Simulation summary

GGA-PBEsol gives Mg2PbPBr3 [P4/mmm, no. 123] a cell volume of 183.2 Å³ and a number of atoms in the cell of 7.
r²SCAN predicts that SrAl2O4 [R-3] has a cell volume (hexagonal axes, 42 atoms) of 604.8 Å³.
GGA-PBE gives Zr3Ni3Sb4 [I-43d, no. 220] a cell volume of 762.4 Å³ and a number of atoms in the cell of 40.
r2SCAN+rVV10 predicts that PdAu5Cu4 [Cmmm] has a cell volume (Z = 2) of 292.7 Å³ and a volume per atom of 14.63 Å³.
GGA-PBEsol gives La9Fe2Sn3 [P-3m1, no. 164] a cell volume of 401.6 Å³, a number of formula units Z of 1 and a volume per atom of 28.69 Å³.
r²SCAN predicts that BeSe2 [Pnnm] has a cell volume of 106.9 Å³ and a number of formula units Z of 2.
r2SCAN+rVV10 predicts that C3H7N3O3S [P21/c] has a cell volume (Z = 4) of 639.9 Å³.
r²SCAN predicts that CaTm2Ru2 [I4/mmm, no. 139] has a cell volume (10 atoms) of 216.5 Å³.
r2SCAN+rVV10 gives K2NaAs2 [C2/c] a cell volume of 612.8 Å³, a number of atoms in the cell of 20 and a volume per atom of 30.64 Å³.
MS-PBEl predicts that Ta3NbCr8 [P-4m2, no. 115] has a cell volume of 162.0 Å³, a number of atoms in the cell of 12 and a volume per atom of 13.50 Å³.
PET-OMat-S (machine-learned potential) gives La2RhZn [P4/mmm, no. 123] a cell volume of 100.1 Å³ and a number of atoms in the cell of 4.
GGA-PBE predicts that Sc2O2Se [I4/mmm] has a cell volume (Z = 2) of 150.7 Å³ and a volume per atom of 15.07 Å³.
GFN1-xTB (tight binding) predicts that Ti3MoC4 [R-3m, no. 166] has a cell volume (hexagonal axes) of 239.5 Å³ and a number of atoms in the cell of 24.
PET-OMAD-S+D3(BJ) (machine-learned potential) predicts that MgZn3Te4 [P-4m2] has a cell volume of 225.4 Å³ and a number of atoms in the cell of 8.
PET-OMat-S (machine-learned potential) predicts that Nb4V2C3N3 [P3m1] has a cell volume (12 atoms) of 126.4 Å³.
r²SCAN gives ScSnS3 [C2/m] a cell volume (20 atoms) of 486.8 Å³.